With r2SCAN meta-GGA, we obtain for Sc2WNi2C5 in I4/mmm, #139 a cell volume V of 199.8 Å³ and a number of formula units Z of 2.
With SevenNet-0 (machine-learned potential), we obtain for CuBr (copper(I) bromide) in Pa-3, #205 a unit-cell volume of 330.0 Å³ and a number of atoms in the cell of 16.
Calculations on Hf2NbGa in Cmcm, #63 with r2SCAN meta-GGA yield a unit cell volume (16 atoms) of 302.9 Å³.
Calculations on CsAs2S3 in Imm2, #44 with r2SCAN+rVV10 yield a unit-cell volume (Z = 4) of 759.4 Å³ and a volume per atom of 31.64 Å³.
With r2SCAN meta-GGA, we obtain for Ta4Ge in I4/mmm, #139 a volume of the unit cell of 354.0 Å³ and a number of formula units Z of 4.
Calculations on In2SiF6 in Fm-3m, #225 with r2SCAN+rVV10 yield a unit cell volume of 579.6 Å³, a number of formula units Z of 4 and a volume per atom of 16.10 Å³.
With PBE+U, we obtain for LiBaNiF6 in P-31c, #163 a cell volume V (Z = 2) of 269.6 Å³ and a volume per atom of 14.98 Å³.
Calculations on HgAlGaS4 in I-4, #82 with DFT (PBEsol) yield a unit cell volume (14 atoms) of 309.8 Å³.